Calculated properties

Formula; Symmetry; Case; Method; Remark; Lowest stable charge state [e]
3C-SiC; F-43m; C on Si's site next to a vacancy of Si; hybrid DFT (HSE06); "C_Si–v_Si can rearrange into a lower defect; shallow levels aren't counted"; -1
bixbyite indium oxide; Ia-3; Mo substitutional on In next to the O self-interstitial; hybrid DFT (HSE06); shallow levels aren't counted; 0
monoclinic hafnium oxide; -; Sn substitutional on Hf next to the O self-interstitial; hybrid DFT (HSE06); "the host may rearrange around Sn_Hf–O_i(-4); shallow levels aren't counted"; -4
m-zirconia; -; Ti substitutional on Zr; hybrid DFT (HSE06); shallow levels aren't counted; -2
carbon; Fd-3m; As on a lattice site next to O on a lattice site; hybrid DFT (HSE06); "As_C–O_C(-1) is lower with its parts further apart; shallow levels aren't counted"; -1
hexagonal La2O3; P-3m1; N on O's site; hybrid DFT (HSE06); shallow levels aren't counted; -1
magnesium oxide; -; O monovacancy next to a H interstitial defect; hybrid DFT (HSE06); "the atom fills the vacancy; shallow levels aren't counted"; 1
indium phosphide; -; Mg substitutional on In next to an In monovacancy; hybrid DFT (HSE06); "Mg_In–v_In can rearrange into a lower defect; shallow levels aren't counted"; -3
aluminum nitride; -; C substitutional on N next to a Zr substitutional on Al; hybrid DFT (HSE06); shallow levels aren't counted; -1
gallium arsenide; -; Ga-on-As antisite defect next to an As monovacancy; hybrid DFT (HSE06); "Ga_As–v_As(-3) can rearrange into a lower defect; Ga_As–v_As can rearrange into a lower defect; shallow levels aren't counted"; -3
hafnium silicate; I41/amd; F substitutional on O next to a Si monovacancy; hybrid DFT (HSE06); "F_O–v_Si can rearrange into a lower defect; shallow levels aren't counted"; -3